Formula	Symmetry	Method	Remark	Result
Y4MgAuZn2	R-3m	r2SCAN	-	energy above hull 26 meV/atom; cohesive energy 3.52 eV/atom; states at Fermi level 0.67 per eV per atom; unenhanced Sommerfeld coefficient 12.64 mJ/(mol K²); density 6.17 g/cm³; formation energy with spin-orbit coupling -0.466 eV/atom
MgNiB4	Cmmm	r2SCAN	-	energy above hull 69 meV/atom; cohesive energy 5.36 eV/atom; states at Fermi level 0.30 per eV per atom; unenhanced Sommerfeld coefficient 4.20 mJ/(mol K²); density 4.05 g/cm³
amorphous 94.2TiO2-5.8Ta2O5 (mol%)	-	r2SCAN+rVV10	a learned potential made the glass	vibrational entropy at 300 K 2.08 k_B per atom; zero-point energy 74.5 meV/atom
tetragonal Mg1 Zr5	P4/mmm, tetragonal	r2SCAN	-	energy above hull 49 meV/atom; cohesive energy 4.99 eV/atom; states at Fermi level 1.18 per eV per atom; unenhanced Sommerfeld coefficient 16.62 mJ/(mol K²); density 5.73 g/cm³